DFT results

We ran DFT (PBE) on Ni3Pd (No. 12) and found that its D(E) averaged from about 0.2 eV below to about 0.2 eV above EF is 1.490 states/eV per atom, its spin polarisation of the electronic states near the Fermi level is -79.12 % and its maximum site-projected spin moment is 0.741 Bohr magnetons. We ran r2SCAN+rVV10 with independent particles and HSE06's gap on LuAcS3 (No. 63) (gap: HSE06, wavelength: 589, thickness: 500) and found that its ε∞ (IPA) is 6.10. When NiMnS2 (No. 186) is calculated with HSE06 hybrid DFT, the formation energy is -0.97 eV atom⁻¹. We ran isotropic Eliashberg theory in PBEsol on RbReO3 (No. 221) and found that its superconducting transition temperature from isotropic Eliashberg theory is 0.0 K. We ran HSE06 hybrid DFT on CaCrO3 (Pnma) and found that its calculated minimum direct energy gap is 2.20 eV, its theoretical density is 4.48 g/cm^3 and its energy relative to competing phases is 64 meV atom⁻¹. When Ga2GeSiS2 (P21/m) is calculated with HSE06 hybrid DFT, the net spin moment is 0.00 μ_B/atom. We ran r2SCAN+rVV10 on Hg5As2I4 (I-4) and found that its average volume per atom is 34.6 Å³/atom. When Li3In2 (No. 166) is calculated with RPBE, the D(E) averaged from about 0.2 eV below to about 0.2 eV above EF is 0.224 states/eV per atom.